DFT results

According to HSE06 with spin–orbit coupling, holes in pyrite-type platinum diarsenide has a Seebeck coefficient at 300 K (doping 1e+18 per cm³) of 519 μV/K, a Seebeck coefficient at 300 K (doping 1e+19 per cm³) of 323 μV/K, a Seebeck coefficient at 300 K (doping 1e+20 per cm³) of 143 μV/K and a Seebeck coefficient at 300 K (doping 1e+21 per cm³) of 48 μV/K. At the r²SCAN with spin–orbit coupling level, electrons in Ba2SrBi2 (Cmc21) (remark: The undoped crystal's own electrons and holes change the coefficient by 10 μV/K or more up to 10¹⁸ per cm³ at 900 K, and the second set's often at heavier doping and lower temperature too. Those values hang on the gap, and on giving electrons and holes the same relaxation time. r2SCAN usually makes a gap too narrow. HSE06 gives these bands a gap of 0.88 eV) shows a Seebeck coefficient at 300 K (doping 1e+18 per cm³) of -376 μV/K, a Seebeck coefficient at 300 K (doping 1e+19 per cm³) of -189 μV/K, a Seebeck coefficient at 300 K (doping 1e+20 per cm³) of -61 μV/K and a Seebeck coefficient at 300 K (doping 1e+21 per cm³) of -34 μV/K. According to r²SCAN with spin–orbit coupling, holes in C2H3CuN4S (P21/c) (remark: The holes are so heavy that they may hop rather than move in bands, which the calculation assumes) has a Seebeck coefficient at 300 K (doping 1e+18 per cm³) of 801 μV/K, a Seebeck coefficient at 300 K (doping 1e+19 per cm³) of 602 μV/K, a Seebeck coefficient at 300 K (doping 1e+20 per cm³) of 404 μV/K and a Seebeck coefficient at 300 K (doping 1e+21 per cm³) of 202 μV/K. At the r²SCAN with spin–orbit coupling level, electrons in K2PdS2 (Immm) (remark: The undoped crystal's own electrons and holes change the coefficient by 10 μV/K or more up to 10¹⁸ per cm³ at 900 K, and the second set's often at heavier doping and lower temperature too. Those values hang on the gap, and on giving electrons and holes the same relaxation time. r2SCAN usually makes a gap too narrow. HSE06 gives these bands a gap of 2.24 eV) shows a Seebeck coefficient at 300 K (doping 1e+18 per cm³) of -638 μV/K, a Seebeck coefficient at 300 K (doping 1e+19 per cm³) of -439 μV/K, a Seebeck coefficient at 300 K (doping 1e+20 per cm³) of -243 μV/K and a Seebeck coefficient at 300 K (doping 1e+21 per cm³) of -66 μV/K. According to HSE06 with spin–orbit coupling, electrons in lithium magnesium nitride (LiMgN) (Pnma) has a Seebeck coefficient at 300 K (doping 1e+18 per cm³) of -454 μV/K, a Seebeck coefficient at 300 K (doping 1e+19 per cm³) of -266 μV/K, a Seebeck coefficient at 300 K (doping 1e+20 per cm³) of -112 μV/K and a Seebeck coefficient at 300 K (doping 1e+21 per cm³) of -29 μV/K. According to r²SCAN with spin–orbit coupling, electrons in ZnSnF6 (R-3) has a Seebeck coefficient at 300 K (doping 1e+18 per cm³) of -415 μV/K, a Seebeck coefficient at 300 K (doping 1e+19 per cm³) of -223 μV/K and a Seebeck coefficient at 300 K (doping 1e+20 per cm³) of -74 μV/K. At the r²SCAN with spin–orbit coupling level, holes in shandite-type Pd3Pb2S2 (remark: The undoped crystal's own electrons and holes change the coefficient by 10 μV/K or more up to 10²¹ per cm³ at 300 K, up to 10²¹ at 600 K and up to 10²¹ at 900 K, and the second set's often at heavier doping and lower temperature too. Those values, of which some even have their sign reversed, hang on the overlap, and on giving electrons and holes the same relaxation time. r2SCAN can close a real gap) shows a Seebeck coefficient at 300 K (doping 1e+18 per cm³) of -19 μV/K, a Seebeck coefficient at 300 K (doping 1e+19 per cm³) of -19 μV/K, a Seebeck coefficient at 300 K (doping 1e+20 per cm³) of -14 μV/K and a Seebeck coefficient at 300 K (doping 1e+21 per cm³) of 18 μV/K. According to HSE06 with spin–orbit coupling, holes in BaSi6N8 (Imm2) has a Seebeck coefficient at 300 K (doping 1e+18 per cm³) of 664 μV/K, a Seebeck coefficient at 300 K (doping 1e+19 per cm³) of 466 μV/K, a Seebeck coefficient at 300 K (doping 1e+20 per cm³) of 272 μV/K and a Seebeck coefficient at 300 K (doping 1e+21 per cm³) of 114 μV/K. At the r²SCAN with spin–orbit coupling level, electrons in Sr2AgBi (Fm-3m) (remark: The undoped crystal's own electrons and holes change the coefficient by 10 μV/K or more up to 10¹⁹ per cm³ at 300 K, up to 10²⁰ at 600 K and up to 10²⁰ at 900 K, and the second set's often at heavier doping and lower temperature too. Those values hang on the gap, and on giving electrons and holes the same relaxation time. r2SCAN usually makes a gap too narrow. HSE06 gives these bands a gap of 0.04 eV) shows a Seebeck coefficient at 300 K (doping 1e+18 per cm³) of -37 μV/K, a Seebeck coefficient at 300 K (doping 1e+19 per cm³) of -188 μV/K, a Seebeck coefficient at 300 K (doping 1e+20 per cm³) of -140 μV/K and a Seebeck coefficient at 300 K (doping 1e+21 per cm³) of -49 μV/K. At the r²SCAN with spin–orbit coupling level, electrons in NaAuSe2 (P21/c) (remark: The undoped crystal's own electrons and holes change the coefficient by 10 μV/K or more up to 10¹⁸ per cm³ at 900 K, and the second set's often at heavier doping and lower temperature too. Those values hang on the gap, and on giving electrons and holes the same relaxation time. r2SCAN usually makes a gap too narrow. HSE06 gives these bands a gap of 1.56 eV) shows a Seebeck coefficient at 300 K (doping 1e+18 per cm³) of -651 μV/K, a Seebeck coefficient at 300 K (doping 1e+19 per cm³) of -453 μV/K, a Seebeck coefficient at 300 K (doping 1e+20 per cm³) of -260 μV/K and a Seebeck coefficient at 300 K (doping 1e+21 per cm³) of -91 μV/K. According to r²SCAN with spin–orbit coupling, electrons in BaSrMg2F8 (I-4) has a Seebeck coefficient at 300 K (doping 1e+18 per cm³) of -413 μV/K, a Seebeck coefficient at 300 K (doping 1e+19 per cm³) of -221 μV/K and a Seebeck coefficient at 300 K (doping 1e+20 per cm³) of -73 μV/K. At the HSE06 with spin–orbit coupling level, electrons in sodium fluorotitanate (Na2TiF6) (P321) (remark: The electrons are so heavy that they may hop rather than move in bands, which the calculation assumes) shows a Seebeck coefficient at 300 K (doping 1e+18 per cm³) of -782 μV/K, a Seebeck coefficient at 300 K (doping 1e+19 per cm³) of -584 μV/K, a Seebeck coefficient at 300 K (doping 1e+20 per cm³) of -385 μV/K and a Seebeck coefficient at 300 K (doping 1e+21 per cm³) of -187 μV/K. At the HSE06 with spin–orbit coupling level, holes in Sr2Mg2P3 (C2/m) shows a Seebeck coefficient at 300 K (doping 1e+18 per cm³) of 502 μV/K, a Seebeck coefficient at 300 K (doping 1e+19 per cm³) of 307 μV/K, a Seebeck coefficient at 300 K (doping 1e+20 per cm³) of 132 μV/K and a Seebeck coefficient at 300 K (doping 1e+21 per cm³) of 13 μV/K. At the r²SCAN with spin–orbit coupling level, electrons in Mo2SeS3 (P-6m2) (remark: The undoped crystal's own electrons and holes change the coefficient by 10 μV/K or more up to 10¹⁹ per cm³ at 900 K, and the second set's often at heavier doping and lower temperature too. Those values hang on the gap, and on giving electrons and holes the same relaxation time. r2SCAN usually makes a gap too narrow) shows a Seebeck coefficient at 300 K (doping 1e+18 per cm³) of -576 μV/K, a Seebeck coefficient at 300 K (doping 1e+19 per cm³) of -378 μV/K, a Seebeck coefficient at 300 K (doping 1e+20 per cm³) of -182 μV/K and a Seebeck coefficient at 300 K (doping 1e+21 per cm³) of -57 μV/K. According to r²SCAN with spin–orbit coupling, electrons in ZrOsSi (Pnma) (remark: The undoped crystal's own electrons and holes change the coefficient by 10 μV/K or more up to 10²¹ per cm³ at 300 K, up to 10²¹ at 600 K and up to 10²¹ at 900 K, and the second set's often at heavier doping and lower temperature too. Those values, of which some even have their sign reversed, hang on the overlap, and on giving electrons and holes the same relaxation time. HSE06 gives these bands a gap of 0.02 eV) has a Seebeck coefficient at 300 K (doping 1e+18 per cm³) of 1 μV/K, a Seebeck coefficient at 300 K (doping 1e+19 per cm³) of 0 μV/K, a Seebeck coefficient at 300 K (doping 1e+20 per cm³) of -16 μV/K and a Seebeck coefficient at 300 K (doping 1e+21 per cm³) of -70 μV/K. At the HSE06 with spin–orbit coupling level, holes in In2SeS2 (P-3m1) shows a Seebeck coefficient at 300 K (doping 1e+18 per cm³) of 693 μV/K, a Seebeck coefficient at 300 K (doping 1e+19 per cm³) of 495 μV/K, a Seebeck coefficient at 300 K (doping 1e+20 per cm³) of 299 μV/K and a Seebeck coefficient at 300 K (doping 1e+21 per cm³) of 124 μV/K. According to r²SCAN with spin–orbit coupling, electrons in Sr2ScTaS6 (P21/c) (remark: The undoped crystal's own electrons and holes change the coefficient by 10 μV/K or more up to 10¹⁸ per cm³ at 900 K, and the second set's often at heavier doping and lower temperature too. Those values hang on the gap, and on giving electrons and holes the same relaxation time. r2SCAN usually makes a gap too narrow. HSE06 gives these bands a gap of 1.62 eV) has a Seebeck coefficient at 300 K (doping 1e+18 per cm³) of -549 μV/K, a Seebeck coefficient at 300 K (doping 1e+19 per cm³) of -358 μV/K, a Seebeck coefficient at 300 K (doping 1e+20 per cm³) of -188 μV/K and a Seebeck coefficient at 300 K (doping 1e+21 per cm³) of -50 μV/K. According to r²SCAN with spin–orbit coupling, electrons in SrCaS6 (C2) has a Seebeck coefficient at 300 K (doping 1e+18 per cm³) of -502 μV/K, a Seebeck coefficient at 300 K (doping 1e+19 per cm³) of -309 μV/K, a Seebeck coefficient at 300 K (doping 1e+20 per cm³) of -155 μV/K and a Seebeck coefficient at 300 K (doping 1e+21 per cm³) of -70 μV/K. At the HSE06 with spin–orbit coupling level, electrons in ScGeSe3 (Cmc21) shows a Seebeck coefficient at 300 K (doping 1e+18 per cm³) of 3 μV/K, a Seebeck coefficient at 300 K (doping 1e+19 per cm³) of 3 μV/K, a Seebeck coefficient at 300 K (doping 1e+20 per cm³) of 3 μV/K and a Seebeck coefficient at 300 K (doping 1e+21 per cm³) of 0 μV/K. At the r²SCAN with spin–orbit coupling level, holes in low-temperature argyrodite Li6AsS5I shows a Seebeck coefficient at 300 K (doping 1e+18 per cm³) of 586 μV/K, a Seebeck coefficient at 300 K (doping 1e+19 per cm³) of 390 μV/K and a Seebeck coefficient at 300 K (doping 1e+20 per cm³) of 209 μV/K. At the r²SCAN with spin–orbit coupling level, electrons in TaS5 (P21/m) (remark: The undoped crystal's own electrons and holes change the coefficient by 10 μV/K or more up to 10²¹ per cm³ at 300 K, up to 10²¹ at 600 K and up to 10²¹ at 900 K, and the second set's often at heavier doping and lower temperature too. Those values hang on the overlap, and on giving electrons and holes the same relaxation time. r2SCAN can close a real gap. HSE06 gives these bands no gap) shows a Seebeck coefficient at 300 K (doping 1e+18 per cm³) of -6 μV/K, a Seebeck coefficient at 300 K (doping 1e+19 per cm³) of -6 μV/K, a Seebeck coefficient at 300 K (doping 1e+20 per cm³) of -6 μV/K and a Seebeck coefficient at 300 K (doping 1e+21 per cm³) of -3 μV/K. At the r²SCAN with spin–orbit coupling level, holes in monoclinic gallium(II) telluride (C2/m) shows a Seebeck coefficient at 300 K (doping 1e+18 per cm³) of 473 μV/K, a Seebeck coefficient at 300 K (doping 1e+19 per cm³) of 282 μV/K, a Seebeck coefficient at 300 K (doping 1e+20 per cm³) of 118 μV/K and a Seebeck coefficient at 300 K (doping 1e+21 per cm³) of 22 μV/K. According to r²SCAN with spin–orbit coupling, holes in NdNbO4 (C2/c) has a Seebeck coefficient at 300 K (doping 1e+18 per cm³) of 654 μV/K, a Seebeck coefficient at 300 K (doping 1e+19 per cm³) of 457 μV/K, a Seebeck coefficient at 300 K (doping 1e+20 per cm³) of 268 μV/K and a Seebeck coefficient at 300 K (doping 1e+21 per cm³) of 112 μV/K. At the HSE06 with spin–orbit coupling level, electrons in SrAl2H2 (P-3m1) shows a Seebeck coefficient at 300 K (doping 1e+18 per cm³) of -25 μV/K, a Seebeck coefficient at 300 K (doping 1e+19 per cm³) of -26 μV/K, a Seebeck coefficient at 300 K (doping 1e+20 per cm³) of -34 μV/K and a Seebeck coefficient at 300 K (doping 1e+21 per cm³) of -22 μV/K. According to HSE06 with spin–orbit coupling, electrons in Bi2O2(TeO3) (Aem2) has a Seebeck coefficient at 300 K (doping 1e+18 per cm³) of -490 μV/K, a Seebeck coefficient at 300 K (doping 1e+19 per cm³) of -294 μV/K, a Seebeck coefficient at 300 K (doping 1e+20 per cm³) of -118 μV/K and a Seebeck coefficient at 300 K (doping 1e+21 per cm³) of -5 μV/K. At the HSE06 with spin–orbit coupling level, electrons in antifluorite dirubidium telluride (Fm-3m) shows a Seebeck coefficient at 300 K (doping 1e+18 per cm³) of -344 μV/K, a Seebeck coefficient at 300 K (doping 1e+19 per cm³) of -160 μV/K and a Seebeck coefficient at 300 K (doping 1e+20 per cm³) of -44 μV/K. At the r²SCAN with spin–orbit coupling level, holes in SrCaAs2O7 (P-1) (remark: The holes are so heavy that they may hop rather than move in bands, which the calculation assumes) shows a Seebeck coefficient at 300 K (doping 1e+18 per cm³) of 768 μV/K, a Seebeck coefficient at 300 K (doping 1e+19 per cm³) of 570 μV/K, a Seebeck coefficient at 300 K (doping 1e+20 per cm³) of 371 μV/K and a Seebeck coefficient at 300 K (doping 1e+21 per cm³) of 167 μV/K. According to HSE06 with spin–orbit coupling, holes in AgPF6 (Fm-3m) (remark: The holes are so heavy that they may hop rather than move in bands, which the calculation assumes) has a Seebeck coefficient at 300 K (doping 1e+18 per cm³) of 828 μV/K, a Seebeck coefficient at 300 K (doping 1e+19 per cm³) of 630 μV/K, a Seebeck coefficient at 300 K (doping 1e+20 per cm³) of 431 μV/K and a Seebeck coefficient at 300 K (doping 1e+21 per cm³) of 231 μV/K. According to r²SCAN with spin–orbit coupling, electrons in Sr2AuN (Cmcm) (remark: The undoped crystal's own electrons and holes change the coefficient by 10 μV/K or more up to 10²⁰ per cm³ at 300 K, up to 10²⁰ at 600 K and up to 10²⁰ at 900 K, and the second set's often at heavier doping and lower temperature too. Those values hang on the gap, and on giving electrons and holes the same relaxation time. r2SCAN can close a real gap) has a Seebeck coefficient at 300 K (doping 1e+18 per cm³) of -42 μV/K, a Seebeck coefficient at 300 K (doping 1e+19 per cm³) of -68 μV/K, a Seebeck coefficient at 300 K (doping 1e+20 per cm³) of -130 μV/K and a Seebeck coefficient at 300 K (doping 1e+21 per cm³) of -10 μV/K. At the HSE06 with spin–orbit coupling level, electrons in defect chalcopyrite zinc selenogallate shows a Seebeck coefficient at 300 K (doping 1e+18 per cm³) of -268 μV/K, a Seebeck coefficient at 300 K (doping 1e+19 per cm³) of -104 μV/K and a Seebeck coefficient at 300 K (doping 1e+20 per cm³) of -28 μV/K. At the r²SCAN with spin–orbit coupling level, holes in Sr2CaSe3 (P-3m1) shows a Seebeck coefficient at 300 K (doping 1e+18 per cm³) of 496 μV/K, a Seebeck coefficient at 300 K (doping 1e+19 per cm³) of 301 μV/K and a Seebeck coefficient at 300 K (doping 1e+20 per cm³) of 128 μV/K. According to HSE06 with spin–orbit coupling, electrons in Cu2HgGeSe3S (Cm) has a Seebeck coefficient at 300 K (doping 1e+18 per cm³) of -196 μV/K, a Seebeck coefficient at 300 K (doping 1e+19 per cm³) of -63 μV/K and a Seebeck coefficient at 300 K (doping 1e+20 per cm³) of -38 μV/K.